Task: estimate the DFT-r2SCAN result for Gd$_3$Si$_6$N$_{11}$ (space group No. 100).
Answer: unit cell volume (Z = 2) 481.2 Å³

Task: estimate the DFT-r2SCAN result for VRh3Ge2 (space group Pmc21).
Answer: volume of the conventional unit cell (Z = 2) 171.5 Å³ and volume per atom 14.29 Å³

Task: estimate the r2SCAN+U result for Y5U2O12 (space group P1).
Answer: conventional cell volume (19 atoms) 271.3 Å³

Q: What does DFT-r2SCAN give for Y$_5$PdCu$_4$ (space group No. 123)?
A: The unit cell volume (Z = 1) is 209.1 Å³ and the volume per atom is 20.91 Å³.

Task: estimate the r2SCAN+rVV10 result for K2BeTiO4 (space group I-4).
Answer: volume of the unit cell 221.4 Å³, number of atoms in the cell 16 and volume per atom 13.84 Å³

Task: estimate the DFT-r2SCAN result for Li2RhO3 (space group C2/m).
Answer: volume of the conventional unit cell (Z = 4) 212.4 Å³

Q: What does r2SCAN+rVV10 give for Ag$_2$ZnSb (space group No. 62)?
A: The volume of the unit cell (16 atoms) is 306.6 Å³ and the volume per atom is 19.16 Å³.

Task: estimate the MACE-MPA-0 (machine-learned potential) result for Ag2Ga2TeS3 (space group C2).
Answer: unit cell volume (16 atoms) 390.1 Å³ and volume per atom 24.38 Å³

Task: estimate the DFT-r2SCAN result for cubic Mn$_2$FeGa (remark: doubtful).
Answer: unit cell volume (16 atoms) 199.6 Å³

Task: estimate the PBEsol+U result for SrTiO3 (space group R3m) (remark: doubtful).
Answer: conventional cell volume (hexagonal axes) 180.0 Å³ and number of atoms in the cell 15

Task: estimate the DFT-r2SCAN result for ScAlPAs (space group No. 8).
Answer: unit cell volume (16 atoms) 335.1 Å³

Q: What does DFT-r2SCAN give for V$_2$RuPt$_8$ (space group No. 12)?
A: The unit-cell volume is 325.6 Å³, the number of atoms in the cell is 22 and the volume per atom is 14.80 Å³.

Task: estimate the MACE-MPA-0 (machine-learned potential) result for BeCd2HgTe4 (space group I-42m).
Answer: unit cell volume (Z = 2) 525.4 Å³

Q: What does DFT-r2SCAN give for K$_2$GaAlSe$_4$ (space group No. 15)?
A: The cell volume V is 1823 Å³ and the number of formula units Z is 8.

Q: What does DFT-r2SCAN give for Mg3SSeTe (space group P3m1)?
A: The volume of the conventional unit cell is 326.7 Å³, the number of atoms in the cell is 12 and the volume per atom is 27.23 Å³.

Task: estimate the revPBE result for Cu3Au-type Ag$_3$Au.
Answer: unit-cell volume 73.27 Å³ and number of formula units Z 1

Task: estimate the DFT-r2SCAN result for Ba2LaB18 (space group P4/mmm).
Answer: conventional cell volume 226.2 Å³ and number of formula units Z 1

Task: estimate the DFT (LDA) result for Ba$_2$GaTaO$_6$ (space group No. 225).
Answer: unit-cell volume (40 atoms) 509.3 Å³

Q: What does DFT-PBEsol give for Sc6HfGeN (space group F-43m)?
A: The unit cell volume (36 atoms) is 699.2 Å³.

Q: What does DFT-r2SCAN give for SmErRh$_2$Ga$_4$ (space group No. 38)?
A: The conventional cell volume is 290.6 Å³ and the number of atoms in the cell is 16.

Task: estimate the CHGNet 0.3.0 (machine-learned potential) result for ordered In$_{0.75}$Al$_{0.25}$Sb (space group No. 6).
Answer: unit-cell volume 279.3 Å³ and number of atoms in the cell 8

Q: What does SevenNet-l3i5 (machine-learned potential) give for YNiIn (space group P-62m)?
A: The cell volume V (9 atoms) is 183.9 Å³.

Task: estimate the DFT-PBEsol result for SrBi2S4 (space group Cmcm).
Answer: cell volume V (28 atoms) 717.7 Å³

Task: estimate the DFT-PBEsol result for Co$_8$NiPd (space group No. 156).
Answer: cell volume 108.7 Å³ and number of atoms in the cell 10

Q: What does DFT-PBEsol give for Au$_5$SiP (space group No. 123)?
A: The cell volume is 120.8 Å³ and the number of atoms in the cell is 7.

Task: estimate the r2SCAN+rVV10 result for C$_{23}$H$_{24}$Cl$_2$CoN$_5$O$_2$P (space group No. 1).
Answer: volume of the conventional unit cell 587.5 Å³ and number of atoms in the cell 58

Task: estimate the vdW-DF-cx result for Sr$_2$SH$_2$ (space group No. 164).
Answer: unit cell volume (5 atoms) 104.2 Å³ and volume per atom 20.84 Å³

Q: What does DFT-r2SCAN give for LuScOs$_2$ (space group No. 225)?
A: The cell volume V (16 atoms) is 278.1 Å³.

Task: estimate the DFT-r2SCAN result for ScNb3Mn4Be4 (space group P-4m2).
Answer: unit-cell volume 157.4 Å³ and number of formula units Z 1

Task: estimate the DFT-PBE result for V$_2$Pd$_2$AgSb$_4$ (space group No. 139).
Answer: conventional cell volume 778.3 Å³, number of atoms in the cell 36 and volume per atom 21.62 Å³

Q: What does WC give for VMoIrAu (space group No. 47)?
A: The conventional cell volume is 58.51 Å³ and the number of atoms in the cell is 4.

Q: What does rev-vdW-DF2 give for Sn3ZnO4 (space group C2/m)?
A: The unit cell volume (Z = 4) is 580.7 Å³.